Simulation summary

K$_{2}$Pd$_{3}$PaS$_{6}$ (Fmmm) | r2SCAN meta-GGA | N_4d(E$_{F}$) of Pd in states/(eV·Pd atom) 0.51 | N_6d(E$_{F}$) of Pa in states/(eV·Pa atom) 0.22 | N_5f(E$_{F}$) of Pa in states/(eV·Pa atom) 1.71 | N_3p(E$_{F}$) of S in states/(eV·S atom) 0.31
Ta$_{6}$Nb$_{5}$Ir (Immm) | r2SCAN meta-GGA | N_5d(E$_{F}$) of Ta in states/(eV·Ta atom) 0.75 | N_4d(E$_{F}$) of Nb in states/(eV·Nb atom) 0.94 | N_5d(E$_{F}$) of Ir in states/(eV·Ir atom) 0.24
La$_{6}$Mg$_{2}$FeCo (R3m) | r2SCAN meta-GGA | N_5d(E$_{F}$) of La in states/(eV·La atom) 1.27 | N_4f(E$_{F}$) of La in states/(eV·La atom) 0.13 | N_3d(E$_{F}$) of Fe in states/(eV·Fe atom) 0.33 | N_3d(E$_{F}$) of Co in states/(eV·Co atom) 0.25
Ni$_{12}$As$_{5}$ (I4/m) | r2SCAN meta-GGA | N_3d(E$_{F}$) of Ni in states/(eV·Ni atom) 0.62 | N_4s(E$_{F}$) of As in states/(eV·As atom) 0.049 | N_4p(E$_{F}$) of As in states/(eV·As atom) 0.35